First-principles data

compound; symmetry; functional; remark; net moment [μB/formula unit]
boron monoselenide (BSe); No. 166; r2SCAN+rVV10; -; 0.00
lutetium monoxide (LuO); No. 225; HSE06; -; 0.00
Mn₄Pd₃Pt₂Fe₃; No. 10; PBEsol; not the ground state; 23.16
Bi₄In₄Ba₃; No. 71; r2SCANh; -; 0.00
NiIrMnNb; No. 47; optB86b-vdW; -; 2.43
Li₂Co₅Fe; No. 139; PBEsol; another spin order may be lower; 9.88
PaBO4; I41/amd; r2SCAN; -; 0.00
Al₉Ca₅; No. 166; r2SCAN; -; 0.00
BeRu₂Si; No. 225; r2SCAN; -; 0.00
lithium yttrium iodide (Li₃YI₆); No. 157; r2SCAN+rVV10; -; 0.00
InAc₂Te; No. 123; r2SCAN; -; 0.00
Co2PtCu8; C2/m; r2SCAN; another spin order may be lower; 3.86
In₂K₄O₃; No. 12; optB86b-vdW; -; 0.00
Ra2AuBi; Fm-3m; r2SCAN+rVV10; -; 0.00
Ca3La2YO3(BO3)3; P1; r2SCAN; -; 0.00
NiCe₂As₂; No. 194; r2SCAN; the magnetic order is undecided; 1.93